Simulation summary

La2Pd2O7 (Fd-3m) was studied in r2SCAN meta-GGA, where its unit-cell volume equals 1161 Å³ and its number of formula units Z equals 8.
trigonal MgPbAs₂ (P3m1) was studied in r2SCAN meta-GGA, where its unit cell volume (Z = 1) equals 116.7 Å³ and its volume per atom equals 29.17 Å³.
tetragonal TaHfW₃ (I4mm) was studied in DFT (PBEsol), where its unit-cell volume equals 168.6 Å³ and its number of atoms in the cell equals 10.
SnGe4 (I-4m2) was studied in DFT (PBE), where its cell volume equals 525.6 Å³ and its number of formula units Z equals 4.
Within BEEF-vdW, orthorhombic V₂Pt₃ (Immm) is found to have a unit-cell volume of 147.2 Å³ and a number of formula units Z of 2.
Within PET-OMat-S (machine-learned potential), orthorhombic HfVTi₂O₈ (Cmm2) is found to have a conventional cell volume of 266.7 Å³ and a number of formula units Z of 2.
Within r2SCAN meta-GGA, orthorhombic LiHg₂Cd (Cmcm) is found to have a cell volume (Z = 4) of 325.3 Å³.
monoclinic Na₃MgNi₄O₈ (P2/m) was studied in r2SCAN meta-GGA, where its volume of the unit cell (16 atoms) equals 153.1 Å³ and its volume per atom equals 9.570 Å³.
trigonal Li₂Mn₆HgO₁₂ (P3̄) was studied in PBE+U, where its unit cell volume (21 atoms) equals 218.4 Å³ and its volume per atom equals 10.40 Å³.
Within DFT (PBEsol), cubic Mn₃Pt (Pm3̄m) (remark: not the ground state) is found to have a volume of the conventional unit cell of 46.34 Å³ and a number of formula units Z of 1.
Within r2SCAN meta-GGA, ScMg14Ag (P4/mmm) is found to have a volume of the unit cell of 350.9 Å³, a number of formula units Z of 1 and a volume per atom of 21.93 Å³.
Within HSE06 hybrid DFT, trigonal tricalcium diarsenide (P3̄m1) (remark: doubtful: it relaxed to a cell whose proportions differ from the given one's by over 8%) is found to have a unit-cell volume (5 atoms) of 143.1 Å³.
monoclinic YScTaNbO₈ (P2) was studied in PET-OMat-S (machine-learned potential), where its volume of the conventional unit cell (Z = 1) equals 150.8 Å³ and its volume per atom equals 12.57 Å³.
Au2P2Se3S (P1) was studied in rVV10, where its cell volume V equals 192.8 Å³ and its number of atoms in the cell equals 8.
rhombohedral SmO₂H (R3̄m) was studied in r2SCAN meta-GGA, where its unit cell volume (hexagonal axes, Z = 3) equals 157.8 Å³ and its volume per atom equals 13.15 Å³.
triclinic Co₄Sc₃Cr₂V₃O₁₆ (P1) was studied in r2SCAN meta-GGA, where its conventional cell volume equals 305.8 Å³ and its number of atoms in the cell equals 28.